Calculations on Cd migration by the vacancy mechanism in Cd4Te3Se (P-43m) (charge: 2, path: the easiest) with HSE06 on a learned potential's paths yield a migration barrier of 0.95 eV. Calculations on monoclinic Na3Ba2PaS6 (No. 12) with r2SCAN+rVV10 yield a hole mass (at 7° from [10−1]) of 1.2 m_e, a hole mass (along b) of 1.9 m_e and a hole mass (at 12° from [101]) of 2.1 m_e.